Simulation summary

Na2Ca3Al2F14 (I213) was studied in r2SCAN, where its bulk modulus equals 62 GPa.